Computed values

L21 YAg2In, (111) facet, terminated by a half-occupied layer of In, with Ag beneath / r²SCAN / isotropic surface stress f (tensile positive): 0.7 N/m
CaCo2As2 (#139), (001) facet, terminated by a half-occupied layer of Ca, with As beneath / r²SCAN / isotropic surface stress f (tensile positive): 1.4 N/m
CaLa2Se3 (#164), (0001) facet, terminated by a half-occupied layer of Ca, with Se beneath / r2SCAN+rVV10 / isotropic surface stress f (tensile positive): -0.2 N/m
Ag2CuF4 (#65), (111) facet, terminated by a half-occupied layer of Ag, with F beneath / r²SCAN / isotropic surface stress f (tensile positive): 0.8 N/m
CaMg4Ag (#51), (100) facet, terminated by a half-occupied layer of Mg, with Mg and CaMgAg beneath / r²SCAN / isotropic surface stress f (tensile positive): 0.3 N/m
TaMo2B2 (#127), (201) facet, B-terminated, with Mo beneath / r²SCAN / isotropic surface stress f (tensile positive): 4.0 N/m
alpha-B (R-3m), (10-11) surface, ending in B over B and 2 B / r²SCAN / isotropic surface stress f (tensile positive): -0.8 N/m
CdGaSbSe (#160), (11-20) facet, CdGaSbSe-terminated, with CdGaSbSe beneath / r2SCAN+rVV10 / isotropic surface stress f (tensile positive): 0.4 N/m
CuIn2AsTe2 (I-4m2), (001) surface, ending in half a plane of Cu over Te / r2SCAN+rVV10 / isotropic surface stress f (tensile positive): 0.1 N/m
HfMo2 (#227), (111) facet, terminated by a half-occupied layer of Mo, with Hf beneath / r²SCAN / isotropic surface stress f (tensile positive): 1.6 N/m
Hf3P2 (#62), (001) facet, terminated by a half-occupied layer of P, with Hf beneath / r²SCAN / isotropic surface stress f (tensile positive): 1.6 N/m
ordered In0.5Al0.5Cl2 (#62), (001) facet, terminated by 2 Cl, with In, Al and Cl beneath / r2SCAN+rVV10 / isotropic surface stress f (tensile positive): 0.1 N/m
MgGa2 (#194), (10-10) facet, terminated by a half-occupied layer of Mg, with Ga beneath / r²SCAN / isotropic surface stress f (tensile positive): 2.3 N/m
LaAg2F6 (#12), (20-1) facet, F-terminated, with Ag, F and F beneath / r²SCAN / isotropic surface stress f (tensile positive): -0.1 N/m
Pd4Sb (#87), (110) facet, terminated by a half-occupied layer of Sb, with Pd beneath / r²SCAN / isotropic surface stress f (tensile positive): 2.4 N/m
HfTaN (P4/nmm), (101) surface, ending in Hf over Ta / r²SCAN / isotropic surface stress f (tensile positive): 3.0 N/m
Hf3Zr2Fe2 (#12), (001) facet, Hf-terminated, with Fe beneath / r²SCAN / isotropic surface stress f (tensile positive): 0.4 N/m
BaCa4Cu2N4 (#130), (100) facet, terminated by a half-occupied layer of Ba, with CaN beneath / r²SCAN / isotropic surface stress f (tensile positive): 0.5 N/m
LaIr2B2 (#70), (111) facet, La-terminated, with B beneath / r²SCAN / isotropic surface stress f (tensile positive): 1.6 N/m
Sc2PdCu (#123), (100) facet, terminated by a half-occupied layer of Sc, with PdCu beneath / r²SCAN / isotropic surface stress f (tensile positive): 0.3 N/m
SrCu2Ga5 (#71), (103) facet, Cu-terminated, with 2 Ga beneath / r²SCAN / isotropic surface stress f (tensile positive): 1.3 N/m
TbMgSn (#139), (110) facet, terminated by a half-occupied layer of Mg, with TbSn beneath / r²SCAN / isotropic surface stress f (tensile positive): 0.6 N/m
NiPt (#141), (112) facet, NiPt-terminated, with NiPt beneath / r²SCAN / isotropic surface stress f (tensile positive): 2.9 N/m
cubic VFeSb, (100) facet, terminated by a half-occupied layer of Fe, with VSb beneath / r²SCAN / isotropic surface stress f (tensile positive): -0.5 N/m